{"compound": "(210) Sr2Ca2SbAsO surface", "space_group": "I4mm", "system": "terminated by Sr2Ca2SbAsO over Sr2Ca2SbAsO", "method": "r2SCAN+rVV10", "height of occupied surface states above the valence-band maximum (VBM) [eV]": 0.57, "depth of empty surface states below the conduction band minimum [eV]": 0.41, "scalar surface stress ½ Tr f (positive if tensile) [N/m]": 0.1}
{"compound": "ν-SmBO3", "method": "r²SCAN", "cV(298 K) [kJ/(kg K)]": 0.391}
{"compound": "YSe(100) on LiO(10-12)", "method": "r2SCAN+rVV10 with HSE06 band edges", "remark": "this method failed a lab check: a barrier's change between two metals on one substrate", "electron Schottky barrier [eV]": 0.72, "hole Schottky barrier [eV]": 3.64}
{"compound": "Ca2TeI2", "space_group": "R-3m", "method": "r2SCAN+rVV10", "E_above_hull [meV per atom]": 1, "crystal binding energy relative to isolated atoms [eV/atom]": 3.85, "density [g cm⁻³]": 4.15, "formation energy with SOC [eV/atom]": -1.864}